{"formula": "W6Ta3CsSi18N36", "sg": "P-6m2, hexagonal", "xc": "DFT (r2SCAN)", "unit cell volume (Z = 1) [Å³]": 861.4}
{"formula": "NbScSi2", "sg": "Pmn21, orthorhombic", "xc": "PET-OMat-S (machine-learned potential)", "unit cell volume (8 atoms) [Å³]": 133.1}
{"formula": "Ti4Mn3Pd", "sg": "P4/mmm", "xc": "SevenNet-0 (machine-learned potential)", "unit cell volume (Z = 1) [Å³]": 110.1, "volume per atom [Å³]": 13.76}
{"formula": "Mg3ScAlSiO8", "sg": "Cm", "xc": "DFT (r2SCAN)", "unit cell volume (28 atoms) [Å³]": 289.6}
{"formula": "Nb2ScLuSi2", "sg": "P21/m, monoclinic", "xc": "DFT (r2SCAN)", "unit cell volume (Z = 2) [Å³]": 228.9, "volume per atom [Å³]": 19.08}
{"formula": "Ga2AlZnBa", "sg": "Imm2, orthorhombic", "xc": "DFT-LDA", "unit cell volume [Å³]": 207.8, "number of formula units Z": 2, "volume per atom [Å³]": 20.78}
{"formula": "PdMg2Si2", "sg": "P4/mbm, tetragonal", "xc": "r²SCAN+SOC", "unit cell volume [Å³]": 167.3, "number of formula units Z": 2}
{"formula": "V3Nb2Cr3Li4O16", "sg": "Cm, monoclinic", "xc": "r²SCAN+U", "unit cell volume [Å³]": 574.0, "number of formula units Z": 2, "volume per atom [Å³]": 10.25}
{"formula": "epsilon-Ti2N", "sg": "P42/mnm, tetragonal", "xc": "GFN1-xTB (tight binding)", "unit cell volume [Å³]": 73.87, "number of formula units Z": 2}
{"formula": "Y4C7", "sg": "P21/c, monoclinic", "xc": "DFT (r2SCAN)", "unit cell volume (Z = 4) [Å³]": 636.7, "volume per atom [Å³]": 14.47}
{"formula": "CoBiAsO6", "sg": "P1, triclinic", "xc": "r²SCAN+U", "unit cell volume (9 atoms) [Å³]": 110.8}
{"formula": "Ta3Cd4SbO14", "sg": "R-3m, rhombohedral", "xc": "hybrid DFT (HSE06)", "unit cell volume (hexagonal axes, 66 atoms) [Å³]": 836.2}
{"formula": "SnRb2BrClI4", "sg": "I4mm, tetragonal", "xc": "DFT (r2SCAN)", "unit cell volume [Å³]": 729.7, "number of formula units Z": 2, "volume per atom [Å³]": 40.54}
{"formula": "LiTi(CO3)(PO4)", "sg": "P21", "xc": "DFT (r2SCAN)", "unit cell volume [Å³]": 298.3, "number of atoms in the cell": 22, "volume per atom [Å³]": 13.56}
{"formula": "Y2LaO3Br3", "sg": "C2/m, monoclinic", "xc": "DFT (r2SCAN)", "unit cell volume [Å³]": 820.8, "number of formula units Z": 4}
{"formula": "Ra2Ag5CmS6", "sg": "C2/m, monoclinic", "xc": "DFT (r2SCAN)", "unit cell volume (28 atoms) [Å³]": 679.0}
{"formula": "Ti2FeSi2", "sg": "P4/mbm, tetragonal", "xc": "SevenNet-0 (machine-learned potential)", "unit cell volume (Z = 2) [Å³]": 136.8}
{"formula": "hexagonal TaSi2", "xc": "SevenNet-0 (machine-learned potential)", "unit cell volume [Å³]": 132.1, "number of atoms in the cell": 9}
{"formula": "La3Te4", "sg": "R-3m, rhombohedral", "xc": "optPBE-vdW", "unit cell volume (hexagonal axes, Z = 3) [Å³]": 817.4}
{"formula": "ZrIr2Si", "sg": "Cmcm", "xc": "PET-OMat-S (machine-learned potential)", "unit cell volume [Å³]": 251.9, "number of atoms in the cell": 16}
{"formula": "Ti2GeO6", "sg": "P42/mnm, tetragonal", "xc": "DFT (r2SCAN)", "unit cell volume (Z = 2) [Å³]": 181.1}
{"formula": "Al3FeZrY", "sg": "R3m, rhombohedral", "xc": "DFT (r2SCAN)", "unit cell volume (hexagonal axes, 18 atoms) [Å³]": 327.8}
{"formula": "Ti2CoCaO6", "sg": "P42/nmc, tetragonal", "xc": "hybrid DFT (HSE06)", "unit cell volume (Z = 4) [Å³]": 417.2}
{"formula": "Pd5CoSi2Ge", "sg": "Amm2", "xc": "PET-OMat-S (machine-learned potential)", "unit cell volume [Å³]": 257.0, "number of formula units Z": 2}